* CaV2O6 (C2/m): r²SCAN volume of the conventional unit cell 255.1 Å³, number of formula units Z 2
* BAlNAs (R3m): r²SCAN unit cell volume (hexagonal axes, Z = 6) 310.7 Å³
* TlCdFI2 (P21/m): rVV10 volume of the unit cell 312.9 Å³, number of atoms in the cell 10
* Na2CaBiH (P4/mmm): HSE cell volume V 113.2 Å³, number of atoms in the cell 5
* MnSiP5 (P-1): r²SCAN unit-cell volume (Z = 2) 214.9 Å³
* antifluorite Rb2Te (Fm-3m): LDA unit cell volume 562.5 Å³, number of atoms in the cell 12
* Rb2CdO2 (I4/mmm): GGA-PBEsol cell volume V (10 atoms) 238.7 Å³
* CuNiPdO4 (Imma): r2SCAN+U unit cell volume 300.7 Å³, number of formula units Z 4
* SrF2 (Pnnm): PBEsol+D3(BJ) conventional cell volume (Z = 2) 112.8 Å³
* Cs3SbTe3 (R3m): MACE-MPA-0 (machine-learned potential) unit cell volume (hexagonal axes, Z = 3) 1072 Å³
* WO3 (P4/nmm): LDA conventional cell volume (Z = 2) 109.6 Å³, volume per atom 13.70 Å³
* UPS (P4/nmm): r²SCAN cell volume 119.3 Å³, number of atoms in the cell 6
* KUO3F (I4mm): r2SCAN+rVV10 conventional cell volume (Z = 2) 238.3 Å³, volume per atom 19.86 Å³
* ScZrTiOs2Ir (P4mm): r²SCAN unit cell volume (6 atoms) 97.68 Å³
* ordered NiSb0.5P0.5 (P-6m2): r2SCAN+rVV10 volume of the conventional unit cell (4 atoms) 58.60 Å³
* K2GeCl6 (I4/m): SevenNet-l3i5 (machine-learned potential) cell volume V (Z = 2) 505.4 Å³
* InAlSnO5 (Cc): r2SCAN+rVV10 unit cell volume (Z = 4) 346.9 Å³
* Hg2Cd2TeS3 (Cmm2): r2SCAN+rVV10 conventional cell volume 439.5 Å³, number of formula units Z 2
* Eu2OSe (R-3m): GGA-PBE volume of the conventional unit cell (hexagonal axes, Z = 3) 259.4 Å³
* VMo2 (P21/m): WC unit-cell volume (Z = 2) 88.09 Å³
* NiGe (F-43m): GGA-PBEsol unit cell volume 144.1 Å³, number of atoms in the cell 8, volume per atom 18.02 Å³
* Sc6TeO12 (R-3): MACE-MPA-0 (machine-learned potential) unit cell volume (hexagonal axes, 57 atoms) 670.1 Å³
* Ca2ZnSi (Amm2): SCAN cell volume V 199.8 Å³, number of formula units Z 2
* Rb2NaAu3As2 (R-3m): r2SCAN+rVV10 cell volume (hexagonal axes, Z = 6) 1273 Å³
* Ti5Mo3C2N2 (C2): GGA-PBEsol volume of the unit cell (24 atoms) 297.8 Å³
* Pt4SiGe3 (Pmm2): SevenNet-l3i5 (machine-learned potential) (remark: doubtful: it relaxed to a cell whose proportions differ from the given one's by over 8%) volume of the unit cell (8 atoms) 166.9 Å³
* Y6RuZn5 (Cmmm): r²SCAN cell volume (Z = 2) 528.5 Å³, volume per atom 22.02 Å³
* ordered Cu3Ta0.5Nb0.5Te4 (P-42m): PET-OMAD-S (machine-learned potential) unit cell volume 404.3 Å³, number of atoms in the cell 16
* Gd2CuS4 (C2/m): GGA-PBE cell volume (28 atoms) 618.0 Å³
* MnFeCo2Al4 (R-3m): r²SCAN unit-cell volume (hexagonal axes, 24 atoms) 289.0 Å³
* Cd5S2Se3 (I4/mmm): WC unit cell volume 428.7 Å³, number of atoms in the cell 20
* LuCuSSe (P3m1): PET-OMat-S+D3(BJ) (machine-learned potential) cell volume V (Z = 1) 81.67 Å³